Calculated properties

[r²SCAN+rVV10] rhombohedral Y8C3S (space group R-3m): resistivity times mean free path along worst axis = 70.6 ×10⁻¹⁶ Ω m², spin polarisation of current = 1 %